Calculated properties

With DFT (r2SCAN), we obtain for InMgSc in P63/mmc (remark: metallic, and in good metals electrons carry most of the heat) a Pugh's ductility index (B/G) of 1.42, a compressional wave velocity of 5.15 km/s, a shear-wave speed cs of 3.11 km/s, an average sound velocity of 3.44 km/s, a Debye temperature θD of 364 K and a minimum lattice thermal conductivity of 0.80 W/m-K.

With DFT (r2SCAN), we obtain for BaCuSe2O6 in C2/c (calculated at 300 K) an a-axis lattice thermal conductivity of a single 100 nm grain of 0.91 W/m-K, a b-axis κph within one 100 nm crystallite of 1.9 W/m-K and a lattice contribution to the thermal conductivity along c within one grain of size 100 nm of 1.3 W/m-K.

With DFT (r2SCAN), we obtain for Sn3SeTe2 in I4/mmm a volume of 30.7 A^3/atom.

With DFT (r2SCAN), we obtain for Ti4CaS8 in R-3m a Ti 3d orbital occupancy per atom of 2.6, a centre of gravity of the occupied Ti 3d states with respect to the Fermi energy of -3.48 eV, a S 3p orbital occupancy per atom of 4.7 and a centre of gravity of the occupied S 3p states with respect to the Fermi energy of -3.68 eV.

Calculations on alpha-VSr2O4 in I4/mmm with r2SCAN+U yield a ΔEf of -3.01 eV per atom.

Calculations on Rh2Cr in P63/mmc ((11-20) biaxial strain, ε = +2%) with SCAN+rVV10 yield a volume of 13.2 A^3/atom.

Calculations on NaNbS2 in P-6m2 (-2% biaxial strain in the (0001) plane) with DFT (r2SCAN) yield an electron band mass of 0.52 mₑ.

Calculations on Co5Ti4Sc in P4/mmm with DFT (r2SCAN) yield an orbital-resolved DOS at EF for Sc 3d (eV⁻¹ per Sc atom) of 0.35, an orbital-resolved DOS at EF for Ti 3d (eV⁻¹ per Ti atom) of 0.68 and an orbital-resolved DOS at EF for Co 3d (eV⁻¹ per Co atom) of 0.18.

With DFT (r2SCAN), we obtain for GaFe in R-3m an unscreened Drude plasma frequency ħω_p of 3.56 eV, an energy of the lowest plasmon mode of 17.51 eV, a LSPR quality factor −ε′/ε″ (λ = 633 nm) of 0.21, a solar absorptivity of the opaque material of 39 %, a daylight transmission at 10 nm thickness of 20 % and a spectral width of the hyperbolic regime of 0.00 eV.

Calculations on InRhEr4 in F-43m with DFT (r2SCAN) yield a K0 of 70 GPa.

With r2SCAN+U, we obtain for CrSrTlF6 in Imma a net spin moment of 0.33 μB per atom.

With DFT (r2SCAN), we obtain for In4AuSr in Cmcm a main component Vzz of the EFG tensor at Sr of 3.72 ×10²¹ V/m², a η of the EFG at Sr of 0.14, a magnitude of CQ(Sr) of 27.4 MHz and a highest ν_NQR(Sr) of 4.57 MHz.

With DFT (r2SCAN), we obtain for IrRh3La2Sb4 in P-4m2 an absolute value of the spin moment μS at the Ir site (SOC included) of 0.28 μB and a net spin moment with SOC of 0.69 μB per formula unit.

Calculations on LaCa2O3 in P-3m1 with MACE-MPA-0 (machine-learned potential) yield an elastic stiffness constant C44 of 61.33 GPa, a VRH Poisson's ratio of 0.245, a polycrystalline longitudinal elastic wave velocity vl of 6.420 km/s, a polycrystalline shear wave velocity of 3.731 km/s and a Debye temperature from elastic constants of 495.1 K.

Calculations on As on Al's site in Al2SbAs in P-4m2 with r2SCAN+rVV10 with HSE06 band edges yield a double donor level (2+/+) above Ev of 0.17 eV, a double donor level (2+/+) below Ec of 1.16 eV, a donor level (+/0) above Ev of 0.63 eV and a donor level (+/0) below Ec of 0.70 eV.

With DFT (r2SCAN), we obtain for the (100) surface of Pb2NbO2(SeO3)2Cl in P21 (ending in O over Se, from the bulk band edges) a valence band maximum below the vacuum level of 6.99 eV.